SrMgZnSb$_2$O$_8$ (#143) was studied in MACE-MPA-0 (machine-learned potential) (remark: doubtful: the cell and its end members may not have kept one structure), where its energy relative to the composition-weighted average of SrMg$_2$Sb$_2$O$_8$ and SrZn$_2$Sb$_2$O$_8$ in their P-3 forms equals 0.434 meV/atom.